We ran r²SCAN on monoclinic Ga₃P₄H₃ (Cm) and found that its density is 3.28 g/cm³ and its cohesive energy is 3.17 eV/atom.
When tetragonal ScNaTe₂ (I4₁/amd) is calculated with r²SCAN, the static dielectric constant is 33.
We ran PBEsol on AuSb2 (Pa-3) (at 4 GPa) and found that its lattice constant a is 6.579 Å, its density is 10.27 g/cm³, its mean distance to the nearest neighbour is 2.726 Å, its shortest distance from Sb to its first shell of neighbours is 2.726 Å, its longest distance from Sb to its first shell of neighbours is 2.866 Å and its change in volume is -4.085 %. Experiment gives AuSb2 (C2 (pyrite type), Pa-3) at ambient pressure a = 6.65 Å (diffraction). Experiment gives AuSb2 (aurostibite, Pa-3) at ambient pressure a density of 9.91 g/cm³ (calculated from lattice constant, X-ray).
We ran PET-OMAD, quasi-harmonic to first order (on a structure that the potential relaxed and DFT didn't) on hexagonal HgAgCa (P6̄2m) and found that its mean Grüneisen parameter at 300 K by a learned potential is 1.79.